First-principles data

Compound & Space group & System & Theory & Remark & Result \\
\hline
KAg2PCl6 & R3 & +1% biaxial strain in the (0001) plane & r2SCAN & - & V/N 28 Å^3/atom \\
tetragonal CaLaPt & No. 123 & - & r2SCAN & - & V/N 33 Å^3/atom \\
Chevrel-phase Mo$_{3}$S$_{4}$ & - & - & r2SCAN & - & slope of ω(P) for the highest-energy phonon 1.3 cm-1/GPa; Grüneisen constant of the highest-frequency vibration 0.23; minimum of −∂ln ω$_{i}$/∂ln V over modes with ω$_{i}$ ≥ 50 cm-1 0.12; bulk modulus of elasticity 72 GPa \\
tetragonal Mn$_{3}$Ge & No. 139 & +1% biaxial strain in the (100) plane, other dimensions held & r2SCAN & not the ground state & min. optical phonon freq. at Γ (imag. as negative) 197.7 cm⁻¹ \\
Na2Cu2TeO6 & C2/m & - & r2SCAN shifted to the HSE06 gap & - & refractive index n$_{c}$ at 589 nm 1.72; refractive index at 589 nm normal to the bc plane 1.85; n (E ∥ b, λ = 589 nm) 2.06 \\
BaNb2O6 & Pbcn & - & r2SCAN & - & formation energy from the elements -3.1 eV per atom \\
Ba2Ca3Al5Sn & P-6m2 & - & r2SCAN & - & main component V$_{zz}$ of the EFG tensor at Ba -0.31 ×10²¹ V/m²; electric field gradient asymmetry η at the barium nucleus 0.00; modulus of the barium nuclear quadrupole coupling e²Qq/h 1.77 MHz; highest NQR transition frequency for Ba 0.885 MHz; main component V$_{zz}$ of the EFG tensor at Sn 9.15 ×10²¹ V/m²; electric field gradient asymmetry η at the tin nucleus 0.00 \\
monoclinic As$_{2}$Se$_{2}$S & No. 12 & Ge incorporated on the As sublattice, site 4i at 0.11 0 0.42 & DD-RSH-CAM & - & (1+/1-) defect level above the top of the valence band 0.21 eV; (1+/1-) defect level below the bottom of the conduction band 0.82 eV \\
cubic LiScRhPt & No. 216 & on the lattice of MgScRhPt & HSE06 & - & B$_{0}$ 95 GPa \\
ZnGeAs$_{2}$(101) grown on ZnGeP$_{2}$(101), lattice match 2 & - & - & r2SCAN+rVV10 & - & W$_{sep}$ 1.98 J/m^2; shortest interfacial contact distance 2.33 Å \\
rhombohedral NaCoAsO$_{4}$ & No. 148 & - & r2SCAN+U shifted to the HSE06 gap & - & absorption threshold for vertical transitions at α = 1 μm⁻¹ 4.14 eV; calculated energy difference ΔE (absorption onset minus band gap) 0.50 eV; absorption threshold for vertical transitions at α = 10 μm⁻¹ 5.53 eV; absorption coefficient at 589 nm from direct transitions 0.00 per μm; ideal PCE at 0.5 μm absorber thickness (direct transitions only) 0.0 % \\
rhombohedral La$_{3}$ScO$_{6}$ & No. 148 & Zn in an interstitial position & r2SCAN, against HSE06's band edges & - & donor depth below E$_{c}$ 1.83 eV; acceptor ionization energy 4.74 eV; distance of the deepest charge transition level from the closer band edge 1.83 eV \\